{"compound": "Ga5P4Sb", "space_group": "Cm", "method": "SevenNet-0 (machine-learned potential)", "unit-cell volume [Å³]": 442.8, "number of formula units Z": 2, "volume per atom [Å³]": 22.14}
{"compound": "TiHfCr", "space_group": "Imma", "method": "HSE06", "unit cell volume [Å³]": 199.5, "number of atoms in the cell": 12}
{"compound": "thortveitite-type Mn2As2O7", "method": "r²SCAN+rVV10", "unit cell volume (Z = 2) [Å³]": 274.1}
{"compound": "FeTiNbO6", "space_group": "Pna21", "method": "r²SCAN+U", "cell volume [Å³]": 429.5, "number of formula units Z": 4}
{"compound": "CaCrF5", "space_group": "Immm", "method": "SevenNet-0 (machine-learned potential)", "unit cell volume (Z = 2) [Å³]": 213.6}
{"compound": "LuSi2NbO8", "space_group": "I-4m2", "method": "LDA", "volume of the conventional unit cell [Å³]": 256.9, "number of atoms in the cell": 24, "volume per atom [Å³]": 10.70}
{"compound": "MnCoPtSi", "space_group": "F-43m", "method": "r2SCAN", "volume of the unit cell (16 atoms) [Å³]": 208.3}
{"compound": "LuClAt2", "space_group": "R3m", "method": "r²SCAN+D3(BJ)", "conventional cell volume (hexagonal axes, Z = 3) [Å³]": 421.8}
{"compound": "PtRh2O4", "space_group": "R-3m", "method": "r²SCAN+rVV10", "unit cell volume (hexagonal axes, Z = 3) [Å³]": 241.1, "volume per atom [Å³]": 11.48}
{"compound": "Rb2BaO2", "space_group": "P-3m1", "method": "r²SCAN+rVV10", "conventional cell volume [Å³]": 121.0, "number of atoms in the cell": 5}
{"compound": "Sr2NiO3F", "space_group": "P4/nmm", "method": "r²SCAN+rVV10", "volume of the unit cell [Å³]": 183.7, "number of formula units Z": 2}
{"compound": "Cd2ZnS2Se", "space_group": "P3m1", "method": "PET-MAD-S 1.6+D3(BJ) (machine-learned potential)", "conventional cell volume [Å³]": 144.4, "number of atoms in the cell": 6}